DFT results

r²SCAN predicts that Ta2Se5 (C2/m) has a unit-cell volume of 481.8 Å³, a number of formula units Z of 2 and a volume per atom of 34.41 Å³.

rev-vdW-DF2 gives SiGe (R-3m) a unit-cell volume (hexagonal axes) of 264.2 Å³, a number of formula units Z of 6 and a volume per atom of 22.01 Å³.

PBE+D3 predicts that InSb2Se4Br (C2/m) has a unit-cell volume of 865.0 Å³ and a number of atoms in the cell of 32.

r²SCAN gives KCd4As3 (R-3m) a unit-cell volume (hexagonal axes, Z = 3) of 634.1 Å³.